Computed values

[r2SCAN] Zr2TcRhSb2 (P-4m2): cell volume per atom = 21 Å^3/atom